Computed values

We ran PET-MAD-S 1.6 (machine-learned potential) on Ti3NbAl2N2 (space group P3m1) and found that its shear modulus (VRH average) is 114.7 GPa, its Hill-averaged Young's modulus is 273.3 GPa, its elastic stiffness c11 is 277.7 GPa, its elastic stiffness c12 is 53.80 GPa, its elastic stiffness c13 is 97.75 GPa and its elastic stiffness c33 is 279.6 GPa.

We ran r2SCAN+rVV10 on a film of hexagonal InGaO3(0001) on InSe(0001) (P6_3/mmc) and found that its work of separation (WoS) is 0.29 J m-2, its minimum interfacial distance is 3.03 Å and its interface dipole barrier is 0.61 eV.

We ran r2SCAN+rVV10 on BiInSe2 (space group C2/m) and found that its shear modulus μ is 12.1 GPa, its E is 33.1 GPa, its Poisson's ratio is 0.36, its mass per unit volume is 6.63 g/cm^3, its bulk modulus under hydrostatic loading is 37.3 GPa and its universal anisotropy index A^U is 13.

When the 57Fe Mössbauer resonance in C20H12FeN8Pt (space group P-1) is calculated with r2SCAN+rVV10, the δ(Fe) relative to α-Fe is 0.24 mm/s, the Fe quadrupole splitting is -0.39 mm/s, the EFG Vzz (Fe) is -2.31 ×10²¹ V/m² and the electric field gradient asymmetry η at the iron nucleus is 0.23.

We ran r²SCAN on La2RhAu2 (space group C2/m) and found that its shear modulus μ is 16.6 GPa, its E is 46.4 GPa, its Poisson's ratio is 0.39, its mass per unit volume is 10.3 g/cm^3, its bulk modulus under hydrostatic loading is 70.8 GPa and its universal anisotropy index A^U is 1.7.

We ran r²SCAN on the (110) surface plane of Mg2RuH6 (space group Fm-3m) (terminated by half a layer of H over Mg2RuH2, from the bulk band edges) and found that its surface ionisation energy is 6.4 eV.

We ran r2SCAN + SOC on electrons in the conduction band of La4O4Se3 (space group Amm2) and found that its Seebeck coefficient α for a doping density of 1e+18/cm³ at room temperature is -476 μV/K, its Seebeck coefficient α for a doping density of 1e+19/cm³ at room temperature is -283 μV/K, its Seebeck coefficient α for a doping density of 1e+20/cm³ at room temperature is -129 μV/K and its Seebeck coefficient α for a doping density of 1e+21/cm³ at room temperature is -43 μV/K.

We ran r²SCAN on the (110) surface of VMo (space group Pm-3m) (6.4 Å film) and found that its mean density of states in a window of roughly ±0.2 eV centred on EF is 1.188 states/eV per atom.

We ran HSE06 + SOC on p-type carriers in ordered Ba0.25Sr0.75BiO3 (space group P1) and found that its Seebeck coefficient α for a doping density of 1e+18/cm³ at room temperature is 601 μV/K, its Seebeck coefficient α for a doping density of 1e+19/cm³ at room temperature is 404 μV/K, its Seebeck coefficient α for a doping density of 1e+20/cm³ at room temperature is 216 μV/K and its Seebeck coefficient α for a doping density of 1e+21/cm³ at room temperature is 77 μV/K.

When Mn2Sn(PO4)3 (space group R-3c) is calculated with r2SCAN+U, the cell volume per atom is 12 Å^3/atom.

We ran r2SCAN+rVV10 on a film of tetragonal V8N(100) on orthorhombic LaAsTe(001) and found that its minimum interfacial distance is 2.33 Å.

When Mg6Se5S (space group C2/m) is calculated with r²SCAN, the Pugh's ductility index (B/G) is 1.42, the compressional wave velocity is 5.77 km s⁻¹, the transverse sound velocity is 3.48 km s⁻¹, the Debye sound velocity vD is 3.85 km s⁻¹, the Debye temperature θD is 422 K and the theoretical minimum κL is 0.96 W/m-K.

When Na2Co(H2P2O7)2·4H2O (space group P2_1/m) is calculated with r2SCAN+U+rVV10, the cell volume per atom is 10 Å^3/atom.

When amorphous Hf37La31Al25Ba7 oxide is calculated with r2SCAN+rVV10 (remark: a learned potential made the glass), the ε∞ is 3.86 and the zero-frequency dielectric constant is 19.5.

When Zn3WN4 (space group Pmn21) is calculated with r²SCAN, the a-axis lattice thermal conductivity at room temperature (r2SCAN, phonon BTE) is 36.89 W/m-K, the lattice thermal conductivity along the b axis at room temperature (BTE, r2SCAN) is 33.15 W/m-K, the κL,c(300 K) from DFT (r2SCAN) + phonon BTE is 41.30 W/m-K, the phonon mean free path at which the normalized cumulative κL reaches 0.5 (BTE with r2SCAN, T = 300 K) is 213.3 nm, the κL (avg., isotopically pure, 300 K, r2SCAN-BTE) is 42.02 W/m-K and the four-phonon scattering rate of heat-carrying phonons normalized to their total rate at room temperature (Boltzmann equation, r2SCAN functional) is 8.2 %.

When Fe2InBr6Cl2 (space group P1) is calculated with r2SCAN+U+rVV10, the distance to the convex hull is 143 meV/atom and the mass per unit volume is 3.68 g/cm^3.